Computed values

* LaPdPtZn₂ in Imm2: DFT-r2SCAN CIELAB lightness 77, a* (CIELAB colour) 3, b* value 5, CIELAB chroma C* 6
* SrYPt₂As₂ in P6₃/mmc: DFT-r2SCAN CIELAB lightness 71, a* (CIELAB colour) -1, b* value 15, CIELAB chroma C* 15
* RhPt₃Zn in Cmcm: DFT-r2SCAN CIELAB lightness 86, a* (CIELAB colour) 0.00, b* value 3, CIELAB chroma C* 3
* Sc₃Zn₉Ga₂ in Immm: DFT-r2SCAN CIELAB lightness 78, a* (CIELAB colour) 0.00, b* value 4, CIELAB chroma C* 4
* CaAg4Zn2Al in R-3m: DFT-r2SCAN CIELAB lightness 85, a* (CIELAB colour) 3, b* value 2, CIELAB chroma C* 4
* GaSn₄ in C2/m: DFT-r2SCAN CIELAB lightness 95, a* (CIELAB colour) 0.00, b* value 0.00, CIELAB chroma C* 0.00
* CaY4Au5 in P4/mmm: DFT-r2SCAN CIELAB lightness 72, a* (CIELAB colour) 10, b* value 18, CIELAB chroma C* 21
* Ti₉C₂N₄ in P3̄c1: DFT-r2SCAN CIELAB lightness 75, a* (CIELAB colour) 2, b* value 5, CIELAB chroma C* 5
* Zr₄Ga₃ in P6/mmm: DFT-r2SCAN CIELAB lightness 80, a* (CIELAB colour) -3, b* value 5, CIELAB chroma C* 6
* Mg6RhAg in I4/mmm: DFT-r2SCAN CIELAB lightness 85, a* (CIELAB colour) 0.00, b* value -3, CIELAB chroma C* 3
* V₂RhPd₂ in I4/mmm: DFT-r2SCAN CIELAB lightness 84, a* (CIELAB colour) 2, b* value 0.00, CIELAB chroma C* 2
* Ba2Pd5Cu5 in Pmmm: DFT-r2SCAN CIELAB lightness 76, a* (CIELAB colour) 0.00, b* value 1, CIELAB chroma C* 1